Simulation summary

Compound; Symmetry; Functional; Remark; Result
TaCoIr; C2/m, No. 12; r2SCAN meta-GGA; -; magnetic moment per atom 0.47 μB per atom
PbGe2Si2; R3m, No. 160; PET-OMAD-S (machine-learned potential); -; "lowest zone-center optical phonon frequency (negative if imaginary) 26.79 cm^-1; mean phonon thermal conductivity κ_ph at a temperature of 300 K 11.13 W m-1 K-1; κ_L (⊥ c, 300 K) 13.83 W m-1 K-1; isotopically pure lattice thermal conductivity κ_pure at 300 K, averaged over x, y and z 11.86 W m-1 K-1"
amorphous Al/Nb-doped Ta2O5 (12 cation % Al and 8 cation % Nb); -; r2SCAN meta-GGA; a learned potential made the glass; low-frequency dielectric constant 17.0
C2H6BF4N5; P-1; r2SCAN+rVV10; -; "first-neighbor distance r(H–N) 1.01 angstrom; first-neighbor distance r(C–N) 1.31 angstrom; first-neighbor distance r(B–F) 1.40 angstrom"